Q: What does HSE06 + spin-orbit coupling give for electrons in La2ScInO6 (P21/c)?
A: The (S²σ/τ)_max at T = 300 K is 6.5 ×10¹⁰ W/(m K² s), the (S²σ/τ)_max at T = 600 K is 18 ×10¹⁰ W/(m K² s) and the (S²σ/τ)_max at T = 900 K is 27 ×10¹⁰ W/(m K² s).

Q: What does r2SCAN+rVV10 give for C16H14Cu2I2S2 (P-1)?
A: The stiffness coefficient c11 is 21.4 GPa, the stiffness coefficient c12 is 8.3 GPa, the stiffness coefficient c13 is 8.3 GPa, the stiffness coefficient c22 is 27.3 GPa, the stiffness coefficient c23 is 5.6 GPa and the stiffness coefficient c33 is 27.0 GPa.

Q: What does r2SCAN give for RuLa2CaC4 (C2/m)?
A: The average Bader charge of Ca is 1.33 e, the average Bader charge of La is 1.60 e, the average Bader charge of Ru is -0.59 e and the average Bader charge of C is -0.99 e.

Task: estimate the r2SCAN with HSE06 band edges result for a native Bi interstitial in BiLuO3 (Pnma) (in the growth environment that most promotes this defect) (remark: further charges may be stable).
Answer: formation energy (charge +5, Fermi level at VBM) -0.24 eV, formation energy (charge +4, Fermi level at VBM) 0.21 eV, formation energy (charge +3, Fermi level at VBM) 0.61 eV, formation energy (charge +2, Fermi level at VBM) 2.46 eV and formation energy (charge +1, Fermi level at VBM) 4.23 eV

Q: What does r2SCAN give for CsV2SbO8 (P21/c)?
A: The nearest-neighbour V–O distance is 1.60 Å, the nearest-neighbour Sb–O distance is 1.97 Å and the nearest-neighbour Cs–O distance is 3.05 Å.

Q: What does r2SCAN+U+rVV10 give for WRb2OCl5 (I4mm)?
A: The net magnetic moment μ is 0.00 Bohr magnetons per atom.

Q: What does r2SCAN+rVV10 with HSE06 band edges give for a Br substitutional on Se in cadmoselite (cadmium(II) selenide) (remark: further charges may be stable)?
A: The (0/+) charge transition level above the VBM is 1.57 eV and the donor ionization energy (0/+) is 0.02 eV.

Q: What does r2SCAN + spin-orbit coupling give for conduction electrons in potassium lanthanum ferrocyanide (P-31c) (remark: The electrons are so heavy that they may hop rather than move in bands, which the calculation assumes)?
A: The thermoelectric power at 300 K and a carrier density of 1e+18 cm⁻³ is -873 μV K⁻¹, the thermoelectric power at 300 K and a carrier density of 1e+19 cm⁻³ is -674 μV K⁻¹, the thermoelectric power at 300 K and a carrier density of 1e+20 cm⁻³ is -476 μV K⁻¹ and the thermoelectric power at 300 K and a carrier density of 1e+21 cm⁻³ is -275 μV K⁻¹.

Task: estimate the r2SCAN result for Au2PtY (I4/mmm).
Answer: yttrium electric field gradient (Vzz) 0.51 ×10²¹ V/m² and asymmetry parameter η of the Y EFG tensor 0.00

Task: estimate the r2SCAN result for Mn8CrNb3 (Cm).
Answer: 4d-projected local density of states at the Fermi level per eV per niobium atom 0.71, 3d-projected local density of states at the Fermi level per eV per chromium atom 0.46 and 3d-projected local density of states at the Fermi level per eV per manganese atom 0.47

Q: What does r2SCAN give for Zn2MgSeO6 (C2/c)?
A: The electron–LO-phonon coupling constant αe is 1.49, the conduction-band polaron binding energy is 95 meV, the electron polaron effective mass is 0.43 m0 and the effective longitudinal optical phonon frequency is 63 meV.

Q: What does r2SCAN+U give for silver manganese phosphate (P-1)?
A: The net magnetic moment μ is 0.00 Bohr magnetons per atom.

Q: What does PET-OMAD-S (machine-learned potential) give for AgPd2Sr2 (C2/c)?
A: The V/N is 23.5 Å^3/atom.

Q: What does r2SCAN give for NiSi3P4 (I-42m) (remark: without LO-TO splitting)?
A: The highest phonon wavenumber at q = 0 (without LO–TO splitting) is 507 cm^-1.

Q: What does HSE06 give for NbTiAgBaO6 (F-43m)?
A: The calculated bandgap energy is 2.83 eV.

Q: What does LDA give for In3Rh4Sc (R-3m)?
A: The V/N is 15.8 Å^3/atom.

Q: What does r2SCAN+U give for NiAg2SrF6(010) (P21/c) (top layer F, then F and AgF)?
A: The atom-projected moment m of the Ni atoms closest to the surface is 1.71 Bohr magnetons.

Q: What does r2SCAN+rVV10 give for C20H36N4O10 (P-1)?
A: The bulk-to-shear modulus ratio is 2.25, the longitudinal speed of sound is 4.68 km s⁻¹, the transverse sound velocity is 2.48 km s⁻¹, the Debye velocity is 2.77 km s⁻¹, the TD is 408 K and the minimum phonon thermal conductivity is 1.3 W m-1 K-1.

Q: What does HSEsol give for MnSrCs2Br6 (Fm-3m)?
A: The V/N is 35.2 Å^3/atom.

Task: estimate the r2SCAN result for Ca5RhAu4 (P4/mmm).
Answer: plasma frequency 5.42 eV, root mean square (RMS) electron velocity on the Fermi surface 6.74 ×10⁵ m/s, λ × ρ0 12.8 ×10⁻¹⁶ Ω m², smallest principal plasma frequency 5.22 eV, max. plasma freq. 5.79 eV and product of resistivity and electron mean free path along the most favourable axis 11.9 ×10⁻¹⁶ Ω m²

Q: What does r2SCAN give for VTa2B2 (P4/mbm)?
A: The minimum B–B interatomic distance is 1.86 Å, the nearest-neighbour Ta–B distance is 2.40 Å and the nearest-neighbour V–B distance is 2.43 Å.

Q: What does MS0 give for InCu2Mg3 (P4/mmm) (under biaxial strain of -0.75% in the (001) plane)?
A: The calculated bandgap energy is 0.00 eV.

Q: What does r2SCAN+rVV10 give for Pb2AgKI6 (R3)?
A: The energy above the convex hull is 51 meV per atom, the atomisation energy per atom is 2.69 eV/atom, the mass density is 5.35 g cm⁻³ and the formation energy per atom including spin-orbit coupling is -0.727 eV/atom.

Task: estimate the r2SCAN+U result for MnBaP2O7 (P21/c) (at 300 kelvin).
Answer: size of cubic forces relative to harmonic forces in per cent for classical thermal motion 13, percentage contribution of four-phonon processes to the scattering of heat-carrying phonons 20 and coherences' conductivity κC as a percentage of total lattice thermal conductivity 26

Task: estimate the r2SCAN+U+rVV10 result for PaTiI6 (P-31m).
Answer: average Bader charge of Pa 2.04 e, average Bader charge of Ti 1.38 e and average Bader charge of I -0.57 e

Task: estimate the r2SCAN result for Al6(BO3)5F3 (P63/m) (at 300 K).
Answer: median free path of the heat carriers 60 nm, κ-weighted median phonon speed 4.6 km s⁻¹ and thermal-conductivity-weighted median phonon lifetime 13 ps

Task: estimate the r2SCAN result for AmRbFr2F6 (R-3m).
Answer: average Bader charge of Fr 0.93 e, average Bader charge of Rb 0.90 e, average Bader charge of Am 2.24 e and average Bader charge of F -0.83 e

Task: estimate the HSE06 result for In4Ga2P5As (Cm).
Answer: calculated largest spacing between adjacent energy levels near the Fermi level 1.417 eV and calculated occupied-unoccupied gap 1.417 eV

Task: estimate the r2SCAN result for the N 1s core level of Ta8CN7 (Fm-3m) (reference: TiN, in space group 225).
Answer: binding energy relative to the Fermi level 398.33 eV, XPS chemical shift 1.16 eV, initial-state contribution to the core-level shift 1.24 eV and relaxation contribution to the binding energy shift -0.08 eV

Q: What does r2SCAN+rVV10 with HSE06 band edges give for the rhombohedral KSmS2(10-14)/orthorhombic In4Te3(010) interface (remark: 4f levels left out)?
A: The VBO (KSmS2 relative to In4Te3) is -1.94 eV and the CBO (KSmS2 relative to In4Te3) is 0.684 eV.

Q: What does LDA give for Hf2Zr2C2SeS (P3m1) (P3m1 order with 37% unlike pairs)?
A: The mean density of states in a window of roughly ±0.4 eV centred on EF is 0.214 states/eV per atom.

Task: estimate the r2SCAN+rVV10 result for Bi6Y5Ca (C2/m).
Answer: imaginary part of the interband dielectric function at 0.5 eV 2.9, imaginary part of the interband dielectric function at 0.75 eV 13, imaginary part of the interband dielectric function at 1 eV 16, imaginary part of the interband dielectric function at 1.25 eV 15, imaginary part of the interband dielectric function at 1.5 eV 12 and imaginary part of the interband dielectric function at 2 eV 9.2